Computed values

alpha-Y2Si2O7 (space group P-1), -1% uniaxial strain along [001] by r²SCAN → longest distance from Y to its first shell of neighbours 2.720 Å, mean transverse strain 0.274 %